| crystal | space group | case | method | remark | result |
|---|---|---|---|---|---|
| Ga4SiO8 | C2/m | gallium vacancy (V_Ga), Wyck. 4i, x/a = 0.46, y/b = 0, z/c = 0.28 | r²SCAN with HSE06 band edges | - | zero-phonon line energy E_ZPL for capture of an electron by the defect with charge -2 1.70 eV; Franck–Condon shift for electron capture at charge -2 1.40 eV; average phonon energy ⟨ħω⟩ for electron trapping at a defect of charge -2 75 meV; S (Huang–Rhys, lower bound) for e⁻ capture at q = -2 18.8; classical electron capture barrier for charge state -2 0.02 eV |
| ordered Hg0.25Zn0.75Se | Pmn21 | native selenium interstitial (Se_i) | r²SCAN+rVV10 with HSE06 band edges | - | zero-phonon line energy E_ZPL for capture of an electron by the defect with charge +1 1.34 eV; Franck–Condon shift for electron capture at charge +1 0.40 eV; free-to-bound emission peak (radiative electron capture, initial q = +1) 0.94 eV; full width at half maximum of the emission band at room temperature for electron capture at charge +1 0.34 eV |
| double perovskite tricalcium tungstate | - | oxygen vacancy (V_O), at (0.17, 0.18, 0.45) on a 4e lattice site | DD-RSH-CAM | further charges may be stable | ZPL position for hole capture by a center of charge +1 4.82 eV; Franck–Condon shift for hole capture at charge +1 1.59 eV; mean phonon energy E_ph for capture of a hole by the +1 charge state 52 meV; classical activation energy for non-radiative capture of a hole by the defect with charge +1 1.65 eV; emission peak energy for radiative hole capture in charge state +1 3.23 eV; free-to-bound emission linewidth at room temperature (hole capture in charge state +1) 0.77 eV |
| KBi4F13 | I-4 | potassium vacancy (V_K) | r²SCAN with HSE06 band edges | further charges may be stable | zero-phonon line energy E_ZPL for capture of an electron by the defect with charge 0 5.35 eV; Franck–Condon shift for electron capture at charge 0 2.76 eV; average phonon energy ⟨ħω⟩ for electron trapping at a defect of charge 0 43 meV; S (Huang–Rhys, lower bound) for e⁻ capture at q = 0 64.5; classical electron capture barrier for charge state 0 0.61 eV; free-to-bound emission peak (radiative electron capture, initial q = 0) 2.59 eV |
| Sr2SiS4 | P21/m | silicon vacancy (V_Si) | r²SCAN with HSE06 band edges | further charges may be stable; By its imaginary polar vibration the perfect crystal would distort at 0 K, and these numbers are for the undistorted form | ZPL position for hole capture by a center of charge -4 2.24 eV; Franck–Condon shift for hole capture at charge -4 0.85 eV; mean phonon energy E_ph for capture of a hole by the -4 charge state 21 meV; Huang–Rhys factor (lower bound) for hole capture in the -4 charge state 40.0; classical activation energy for non-radiative capture of a hole by the defect with charge -4 0.57 eV; emission peak energy for radiative hole capture in charge state -4 1.39 eV |
| Ba3P6O6N8 | P-3 | sulfur on the nitrogen site (S_N), on the 6g position, fractional coordinates 0.02, 0.33, 0.4 | r²SCAN with HSE06 band edges | - | ZPL position for hole capture by a center of charge -1 3.51 eV; Franck–Condon shift for hole capture at charge -1 1.46 eV; mean phonon energy E_ph for capture of a hole by the -1 charge state 62 meV; Huang–Rhys factor (lower bound) for hole capture in the -1 charge state 23.5; classical activation energy for non-radiative capture of a hole by the defect with charge -1 0.71 eV; emission peak energy for radiative hole capture in charge state -1 2.04 eV |
| Dy2O3 | No. 206 | substitutional B impurity at the Dy site, Wyckoff position 8a (0, 0, 0) | HSE06 | - | zero-phonon line energy E_ZPL for capture of an electron by the defect with charge +1 4.52 eV; Franck–Condon shift for electron capture at charge +1 1.30 eV; average phonon energy ⟨ħω⟩ for electron trapping at a defect of charge +1 43 meV; S (Huang–Rhys, lower bound) for e⁻ capture at q = +1 30.1; classical electron capture barrier for charge state +1 2.00 eV; free-to-bound emission peak (radiative electron capture, initial q = +1) 3.23 eV |
| SrBi2O6 | P-31m | oxygen vacancy (V_O) | r²SCAN with HSE06 band edges | - | ZPL position for hole capture by a center of charge +1 1.65 eV; mean phonon energy E_ph for capture of a hole by the +1 charge state 43 meV; classical activation energy for non-radiative capture of a hole by the defect with charge +1 0.20 eV |